{"formula": "LaCu2Sb2O4Se2", "sg": "#139", "xc": "r²SCAN+rVV10", "permittivity at 633 nm (ε1)": 6.1, "permittivity at 633 nm (ε2)": 4.1}
{"formula": "Cu5PdS4", "sg": "#59", "xc": "DFT (r2SCAN)", "permittivity at 633 nm (ε1)": -0.44, "permittivity at 633 nm (ε2)": 4.5}
{"formula": "Ca2Pt2Zn15", "sg": "R-3m", "xc": "DFT (r2SCAN)", "permittivity at 633 nm (ε1)": -16, "permittivity at 633 nm (ε2)": 16}
{"formula": "SrLaAu3", "sg": "#63", "xc": "DFT (r2SCAN)", "permittivity at 633 nm (ε1)": -5.0, "permittivity at 633 nm (ε2)": 11}